{"compound": "In3GaTe2Se2", "space_group": "R3m", "system": "-1.2% biaxial strain in the (0001) plane", "method": "HLE17", "calculated minimum direct band gap [eV]": 0.518}
{"compound": "LiO2Cl", "space_group": "Cmcm", "system": "at 1 GPa", "method": "evGW0@r2SCAN", "calculated minimum direct band gap [eV]": 7.698}